Simulation summary

Within GGA-PBEsol, ordered Ga<sub>0.5</sub>Al<sub>0.5</sub>P<sub>0.5</sub>As<sub>0.5</sub> (space group #25) is found to have a median ħω of optical transitions of 4.184 eV.

Within r2SCAN+rVV10, K1 Pu1 Se4 Si1 (space group #2) is found to have a formation energy of -1.32 eV per atom.

Within r2SCAN+rVV10, Ba3LaS4 (space group P2/c) is found to have a ρλ figure of merit along the worst transport axis of 37.7 ×10⁻¹⁶ Ω m².

Within r2SCAN+D3, B1 Lu3 S6 (space group #36) is found to have a calculated band-gap energy of 2.32 eV.